[DFT-r2SCAN] langasite-type Ba3Zn3(TeO6)(PO4)2: main component Vzz of the EFG tensor at Ba = 4.93 ×10²¹ V/m², EFG asymmetry parameter η at the Ba site = 0.78, modulus of the barium nuclear quadrupole coupling e²Qq/h = 28.1 MHz, highest NQR transition frequency for Ba = 15.4 MHz, main component Vzz of the EFG tensor at Zn = -9.27 ×10²¹ V/m², EFG asymmetry parameter η at the Zn site = 0.16
[r²SCAN+rVV10] Cs3La2PuTe6 (C2/m): opposite-spin valence band edge below the VBM = 0.44 eV, energy separation between the spin-up and spin-down conduction band minima = 0.67 eV
[r²SCAN+rVV10] a-ZrO2–HfO2 (83 mol% ZrO2, 17 mol% HfO2) (remark: a learned potential made the glass; this method failed its lab check; its conductivities tend to be low): κAF(100 K) = 0.453 W m-1 K-1, κAF(150 K) = 0.651 W m-1 K-1, κAF(200 K) = 0.793 W m-1 K-1, κAF(250 K) = 0.894 W m-1 K-1, κAF(400 K) = 1.05 W m-1 K-1, κAF(500 K) = 1.10 W m-1 K-1
[DFT-r2SCAN] MnNb3S6 (#182): modulus of the sulfur nuclear quadrupole coupling e²Qq/h = 4.93 MHz, highest NQR transition frequency for S = 2.67 MHz
[DFT-r2SCAN] Ca5Ga2Al3Sn (#187): main component Vzz of the EFG tensor at Ga = -2.81 ×10²¹ V/m², EFG asymmetry parameter η at the Ga site = 0.00, modulus of the gallium nuclear quadrupole coupling e²Qq/h = 11.6 MHz, highest NQR transition frequency for Ga = 5.81 MHz, main component Vzz of the EFG tensor at Al = 0.31 ×10²¹ V/m², EFG asymmetry parameter η at the Al site = 0.89
[r²SCAN with HSE06 band edges] Ba2VN3 (Cmce), Ni on V's site: (2-/3-) defect level above the top of the valence band = 2.24 eV
[DFT-r2SCAN] Y2NiAg (#38): main component Vzz of the EFG tensor at Ni = -2.72 ×10²¹ V/m², EFG asymmetry parameter η at the Ni site = 0.31, modulus of the nickel nuclear quadrupole coupling e²Qq/h = 10.7 MHz, highest NQR transition frequency for Ni = 5.42 MHz, main component Vzz of the EFG tensor at Ag = -10.2 ×10²¹ V/m², EFG asymmetry parameter η at the Ag site = 0.29
[DFT-r2SCAN] InNbO3 (#148), (0001) facet, In-terminated, with 3 O beneath: calculated surface band gap = 1.09 eV
[DFT-r2SCAN] Zr68Cu14P18 amorphous alloy (at.%) (remark: a learned potential made the glass): dens. = 6.48 g/cc
[DFT (LDA)] ScFe2Ga4 (I4/mmm): magnetic moment per atom = 0.48 μ_B/atom
[r²SCAN+rVV10] TlIn4 (I4/m): enthalpy of formation = 0.01 eV atom⁻¹
[DFT-r2SCAN] Ti3SiN2 (#194), point defect Va(N)⁰: change in total cell magnetization due to one vacancy = 0.00 μ_B